First-principles data

[r2SCAN+rVV10] NaHf₈BeTe₄ (space group I-4, No. 82): magnetic moment = 0.00 μB per formula unit
[r2SCANh] Sr₂₄W₇AsO₄₈ (space group P-1, No. 2) (remark: the magnetic order is undecided): magnetic moment = 1.00 μB per formula unit
[r2SCAN+rVV10] Bi₂S₃ (space group R-3c, No. 167): magnetic moment = 0.00 μB per formula unit
[r2SCAN+U] FeAl₂F₉ (space group P-3m1, No. 164): magnetic moment = 0.00 μB per formula unit
[r2SCAN] Ba₁₅VGe₁₆Si₁₆ (space group P1, No. 1) (remark: the magnetic order is undecided): magnetic moment = 3.00 μB per formula unit
[r2SCAN+rVV10] Y₂Co₂In (space group C2/c, No. 15) (remark: other calculations of this phase find no net moment): magnetic moment = 1.19 μB per formula unit
[PBE] Na3FeAs2 (space group Ibam): magnetic moment = 0.00 μB per formula unit
[r2SCAN] Y₂Si (space group Pnma, No. 62): magnetic moment = 1.8 μB per formula unit
[r2SCAN] Nb4VSi3 (space group I4/mcm): magnetic moment = 0.00 μB per formula unit
[r2SCAN] CaFeZnP (space group P4/nmm, No. 129): magnetic moment = 0.00 μB per formula unit
[r2SCAN+U] KMnCl4 (space group Aea2) (remark: the magnetic order is undecided): magnetic moment = 4.00 μB per formula unit
[PBE] Ti₄Fe₉Ga₃ (space group Pm-3m, No. 221): magnetic moment = 0.00 μB per formula unit